Task: estimate the r2SCAN+U result for MnCuLi2Br6 (P1).
Answer: volume of the unit cell (10 atoms) 239.7 Å³

Task: estimate the rev-vdW-DF2 result for hexagonal CuSe.
Answer: volume of the unit cell (12 atoms) 242.2 Å³

Task: estimate the PBEsol result for NiPdFeMn (P4mm).
Answer: volume of the unit cell 49.91 Å³ and number of atoms in the cell 4

Q: What does LDA give for SnSr3Se4 (Pm-3m)?
A: The volume of the unit cell is 226.0 Å³ and the number of atoms in the cell is 8.

Q: What does r2SCAN+U give for WSrF5 (C2/c)?
A: The volume of the unit cell (28 atoms) is 494.8 Å³.

Task: estimate the PET-MAD-S 1.6 (machine-learned potential) result for WMoCaSrO8 (I-4).
Answer: volume of the unit cell 331.5 Å³ and number of formula units Z 2

Q: What does r2SCAN+SOC give for AlGa5InAs7 (R3m)?
A: The volume of the unit cell (hexagonal axes, 42 atoms) is 989.2 Å³.

Q: What does r²SCAN give for Hf3Ba5C2O10 (Pmma)?
A: The volume of the unit cell is 679.2 Å³ and the number of atoms in the cell is 40.

Q: What does PET-OMAD-S (machine-learned potential) give for Mg2Y3In (P-3m1)?
A: The volume of the unit cell is 156.2 Å³ and the number of atoms in the cell is 6.

Task: estimate the PBE result for SnPuAsP (P4/nmm).
Answer: volume of the unit cell (8 atoms) 193.2 Å³ and volume per atom 24.15 Å³

Task: estimate the r²SCAN result for NaBaLaWO6 (Pnnn).
Answer: volume of the unit cell 603.6 Å³ and number of formula units Z 4

Task: estimate the MACE-MPA-0 (machine-learned potential) result for AlGaInAs3 (C222_1).
Answer: volume of the unit cell (Z = 4) 610.7 Å³

Q: What does vdW-DF2 give for TaMo2WSe8 (P3m1)?
A: The volume of the unit cell is 286.6 Å³, the number of formula units Z is 1 and the volume per atom is 23.89 Å³.

Q: What does r2SCAN+rVV10 give for TcZnCu2O6 (P1)?
A: The volume of the unit cell is 103.3 Å³, the number of formula units Z is 1 and the volume per atom is 10.33 Å³.

Task: estimate the r²SCAN result for PbRu32Mg31P32 (Cm).
Answer: volume of the unit cell 2817 Å³ and number of atoms in the cell 192

Q: What does r2SCAN-L give for KGeO3 (P4mm)?
A: The volume of the unit cell is 70.62 Å³ and the number of atoms in the cell is 5.

Q: What does r²SCAN give for BiRbF6 (R-3)?
A: The volume of the unit cell (hexagonal axes) is 401.3 Å³, the number of formula units Z is 3 and the volume per atom is 16.72 Å³.

Q: What does r²SCAN give for YAl2 (Fd-3m)?
A: The volume of the unit cell (Z = 8) is 485.0 Å³.

Q: What does PBEsol give for AgLa (Pm-3m)?
A: The volume of the unit cell (Z = 1) is 52.88 Å³.

Q: What does MACE-MPA-0 (machine-learned potential) give for Ge (P43212)?
A: The volume of the unit cell (12 atoms) is 263.5 Å³.

Q: What does r²SCAN give for SnMnNiS4 (P2/m)?
A: The volume of the unit cell is 130.9 Å³, the number of formula units Z is 1 and the volume per atom is 18.70 Å³.

Task: estimate the HSE06 result for AuGaS2 (I-42d).
Answer: volume of the unit cell (Z = 4) 340.6 Å³

Q: What does SCAN give for rock-salt CrN (remark: not the ground state; doubtful)?
A: The volume of the unit cell is 73.40 Å³ and the number of formula units Z is 4.

Task: estimate the r²SCAN result for Ga2ZnBa5 (I4/mcm).
Answer: volume of the unit cell (32 atoms) 1324 Å³ and volume per atom 41.38 Å³